According to the study of a defect (r2SCAN, against HSE06's band edges, with one trapped carrier's self-interaction removed), a boron dopant on a carbon site in C2 Na1 O6 Sc1 (R-3) has a dopant E_form (mid-gap Fermi level) of 0.10 eV. According to r2SCAN+rVV10, Cu1 Ge2 Hf1 (P4/nmm) has a Wulff-averaged surface energy of 1.819 J m⁻², a percentage area of the main crystallographic form in the equilibrium habit of 20 %, a flatness of the crystal's equilibrium form of 1.01, an elongation of the equilibrium crystal shape of 1, an equilibrium crystal shape (ECS) sphericity Ψ of 0.97 and a formation energy at a particle size of 5 nm of -0.220 eV/atom.